Q: What does r2SCAN with HSE06 band edges give for F on O's site in CsPbAsO4 (space group P21/m) (site 2e at 0.91 0.25 0.69, in the growth that favours it most)?
A: The formation energy at the VBM for charge state +1 is -1.42 eV, the formation energy at the VBM for charge state 0 is 1.57 eV and the formation energy at the VBM for charge state -1 is 3.57 eV.

Q: What does DFT (r2SCAN) give for Mg3Ni2In7 (space group Cmmm)?
A: The real dielectric function ε_1(633 nm) is -18 and the ε_2 at 633 nm is 22.

Q: What does DFT (r2SCAN) give for CaNiC2 (space group Amm2)?
A: The average volume per atom is 12 A^3/atom.

Task: estimate the DFT (r2SCAN) result for Hf4PdAl (space group I422).
Answer: magnitude of the Pd quadrupole coupling constant 8.20 MHz, highest-frequency Pd NQR line 2.46 MHz, principal EFG component V_zz at the Al site 2.03 ×10²¹ V/m², electric field gradient asymmetry η at the aluminum nucleus 0.00, magnitude of the Al quadrupole coupling constant 7.19 MHz and highest-frequency Al NQR line 2.16 MHz

Q: What does r2SCAN+rVV10 give for Ca2SnGeSe4 (space group P2/m)?
A: The E_hull is 103 meV per atom, the cohesive energy is 4.09 eV/atom, the D_calc is 4.77 g/cm³ and the E_form (SOC) is -1.241 eV/atom.

Task: estimate the r2SCAN with HSE06 band edges result for Be-site Cu in wurtzite BeTe (remark: further charges may be stable).
Answer: number of unpaired electrons per defect of charge 0 1 and number of unpaired electrons per defect of charge -1 0.00

Task: estimate the hybrid DFT (HSE06) result for C4H4N8 (space group P21/c).
Answer: theoretical bandgap energy 4.1 eV

Q: What does hybrid DFT (HSE06) give for FrH2 (space group C2/m)?
A: The theoretical min. direct gap is 3.29 eV, the theoretical E_g (with SOC) is 3.09 eV and the theoretical direct band gap with SOC is 3.26 eV.

Q: What does HSE06 + spin-orbit coupling give for electrons in LaY2N3 (space group C2/m)?
A: The 900 K Seebeck coefficient when doped to 1e+18 carriers per cubic centimeter is -567 μV/K, the 900 K Seebeck coefficient when doped to 1e+19 carriers per cubic centimeter is -395 μV/K, the 900 K Seebeck coefficient when doped to 1e+20 carriers per cubic centimeter is -206 μV/K and the 900 K Seebeck coefficient when doped to 1e+21 carriers per cubic centimeter is -65 μV/K.

Task: estimate the DFT (r2SCAN) result for MgPa2S5 (space group Pbam).
Answer: E_hull 52 meV per atom, cohesive energy 5.47 eV/atom, D_calc 6.56 g/cm³ and E_form (SOC) -1.817 eV/atom

Q: What does hybrid DFT (HSE06) give for Si-site Ga complexed with O-site S in α-quartz SiO2?
A: The (+2/+1) double donor level above the valence band is 1.35 eV, the (+2/+1) double donor level below the conduction band is 6.43 eV, the (+1/0) donor level above the valence band is 2.15 eV, the (+1/0) donor level below the conduction band is 5.64 eV, the (0/−1) acceptor level above the valence band is 2.86 eV and the (0/−1) acceptor level below the conduction band is 4.92 eV.

Q: What does DFT-PBEsol give for Ba2Sb2Se5 (space group P21/c)?
A: The lowest optical phonon frequency at Γ (imaginary shown as negative) is -35.64 cm-1.

Q: What does DFT (r2SCAN) give for MnNiRhGe (space group I-4m2)?
A: The D_calc is 9.28 g/cm³.

Q: What does DFT (r2SCAN) give for Y2PdAl (space group P4/mmm)?
A: The number of electrons in occupied 4d states per Y atom is 2.1, the occupied Y 4d band center relative to the Fermi level is -2.17 eV, the number of electrons in occupied 4d states per Pd atom is 9.3, the occupied Pd 4d band center relative to the Fermi level is -3.38 eV, the number of electrons in occupied 3p states per Al atom is 2.3 and the occupied Al 3p band center relative to the Fermi level is -2.09 eV.

Q: What does r2SCAN+rVV10 give for Ba2Sc2Ge2O (space group I4/mmm)?
A: The reflectance (λ = 450 nm) is 36 %, the reflectance (λ = 550 nm) is 40 %, the reflectance (λ = 633 nm) is 38 % and the reflectance (λ = 650 nm) is 40 %.

Q: What does hybrid DFT (HSE06) give for Ru2O5 (space group C2/m)?
A: The electronic part of the relative permittivity (ε_el) is 12.1, the refraction index is 3.48, the optical birefringence is 1.920, the reflectivity below the band gap is 0.307 and the clamped-ion polarisability is 16.4 Å³ per formula unit.